When orthorhombic PtCo2CaSi2 in Imma is calculated with r²SCAN, the bare plasma frequency ωpl is 2.65 eV, the rms Fermi velocity ⟨v_F²⟩^(1/2) is 4.89 ×10⁵ m/s, the bulk resistivity × electron mean free path is 35.9 ×10⁻¹⁶ Ω m², the ħω_p,min is 2.08 eV, the maximum plasma frequency is 3.32 eV and the figure of merit ρλ along the optimal transport axis is 24.8 ×10⁻¹⁶ Ω m².
When CeIr2Ge2 in P4/nmm is calculated with r²SCAN, the bare plasma frequency ωpl is 3.36 eV, the rms Fermi velocity ⟨v_F²⟩^(1/2) is 3.32 ×10⁵ m/s, the bulk resistivity × electron mean free path is 17.5 ×10⁻¹⁶ Ω m², the ħω_p,min is 1.83 eV, the maximum plasma frequency is 3.90 eV and the figure of merit ρλ along the optimal transport axis is 13.2 ×10⁻¹⁶ Ω m².
We ran r²SCAN on tetragonal Al4NiFe2 in I4/mmm and found that its bare plasma frequency ωpl is 1.87 eV, its rms Fermi velocity ⟨v_F²⟩^(1/2) is 2.62 ×10⁵ m/s, its bulk resistivity × electron mean free path is 45.6 ×10⁻¹⁶ Ω m², its ħω_p,min is 1.75 eV, its maximum plasma frequency is 2.09 eV and its figure of merit ρλ along the optimal transport axis is 35.4 ×10⁻¹⁶ Ω m².
When monoclinic GaCu2Se2S in Cc is calculated with r²SCAN, the bare plasma frequency ωpl is 2.66 eV, the rms Fermi velocity ⟨v_F²⟩^(1/2) is 3.43 ×10⁵ m/s, the bulk resistivity × electron mean free path is 25.7 ×10⁻¹⁶ Ω m², the ħω_p,min is 2.39 eV, the maximum plasma frequency is 3.07 eV and the figure of merit ρλ along the optimal transport axis is 19.2 ×10⁻¹⁶ Ω m².